AgRuNb2 [No. 123] | r2SCAN+rVV10 | volume of the conventional unit cell: 64.62 Å³ | number of formula units Z: 1
Ge2MoN4 [No. 194] | r2SCANh | unit-cell volume: 159.0 Å³ | number of formula units Z: 2